## Mn$_3$In$_2$Sb$_3$O$_{14}$ (space group C2/m)
r2SCAN+U results
total magnetic moment per atom: 0.18 μB/atom

## Li$_8$PtO$_6$ (space group R$\bar{3}$), N substituting for O (N$_\text{O}$), 16.7% N-doped
WC results
net spin magnetisation per cell: 1 μB
largest atomic spin magnetic moment: 0.616 μB

## BaLa$_5$Sb$_6$ (space group C2/m)
r2SCAN+rVV10 results
elastic tensor component C$_{44}$: 38.8 GPa
elastic tensor component C$_{55}$: 38.4 GPa
elastic tensor component C$_{66}$: 26.1 GPa
elastic tensor component C$_{15}$: -17.7 GPa
elastic tensor component C$_{25}$: 18.2 GPa
elastic tensor component C$_{35}$: 0.1 GPa

## Sc$_3$InCN (space group P$\bar{3}$m1)
r²SCAN results
bulk modulus of elasticity: 104 GPa

## HoPdSn (space group P$\bar{6}$2m)
r²SCAN results
ρ$_{calc}$: 10.11 g/cm³
energy above the convex hull of competing phases: -97 meV per atom
electronic DOS g(E$_F$): 0.32 per eV per atom

## La$_4$Zr$_3$O$_{12}$ (space group P1), H interstitial defect (H$_\text{i}$)
r2SCAN with HSE06 band edges results
(+1/-1) level relative to the valence band maximum: 3.34 eV
(+1/-1) level's depth below the conduction band minimum: 2.13 eV

## La6ReO12 (space group R-3)
HSE results
calculated band gap E$_g$: 1.58 eV

## SrTiO$_3$ (110)/SrCN$_2$ (01$\bar{1}$2) interface, lattice match 2
r2SCAN+rVV10 with HSE06 band edges results
ΔE$_v$ (film relative to the substrate): -0.855 eV
ΔE$_c$ (film relative to the substrate): -1.93 eV

## Cs$_2$KGaAs$_2$ (space group Ibam)
r2SCAN+rVV10 results
energy above hull (E$_{hull}$): 0.0 meV per atom
cohesive energy per atom: 2.57 eV atom⁻¹
ρ$_{calc}$: 4.29 g/cm³

## CuGaSe$_2$ (110)/SiGe (110) interface
r2SCAN+rVV10 with dielectric-dependent hybrid r2SCAN band edges results
remark: not checked against measurements
ΔE$_v$ (film relative to the substrate): -0.64 eV

## Zr$_3$SiO$_8$ (space group I$\bar{4}$2m), Al substituting for Si (Al$_\text{Si}$)
HSE results
(+1/-1) level relative to the valence band maximum: 0.86 eV
(+1/-1) level's depth below the conduction band minimum: 4.80 eV

## Ti$_3$V$_4$Mo$_2$ (space group C2/m)
r²SCAN results
remark: metallic, and in good metals electrons carry most of the heat
B/G: 2.63
speed of sound (longitudinal): 5.79 km s⁻¹
transverse speed of sound: 2.91 km s⁻¹
average acoustic velocity: 3.26 km s⁻¹
Debye temperature (Θ$_D$): 393 K
κ$_{min}$: 1.1 W/(m K)